Computed values

With r2SCAN+rVV10, we obtain for Sr₃Na₃SbP₂ [#189] a volume of the unit cell of 242.5 Å³ and a number of atoms in the cell of 9.
Calculations on Zr3CuAu5Al3 [Imm2] with r2SCAN+rVV10 yield a unit cell volume (24 atoms) of 415.1 Å³.
Calculations on monazite-type SrSeO₄ with r2SCAN yield a volume of the conventional unit cell of 349.6 Å³ and a number of atoms in the cell of 24.
With PBEsol, we obtain for Be₂Li₃NaTe₂S₂ [#8] a cell volume of 378.1 Å³ and a number of atoms in the cell of 20.
Calculations on CdPSe₃ [#148] with r2SCAN+D3(BJ) yield a unit cell volume (hexagonal axes) of 740.5 Å³, a number of atoms in the cell of 30 and a volume per atom of 24.68 Å³.
Calculations on NiBaGe₂ [#63] with HISS yield a unit cell volume of 342.3 Å³ and a number of atoms in the cell of 16.
With r2SCAN, we obtain for Ga₂CdSe₃ [#12] a unit-cell volume (Z = 4) of 639.1 Å³.
With r2SCAN, we obtain for TlCeP2S6 [P21/c] a unit cell volume (Z = 4) of 985.6 Å³.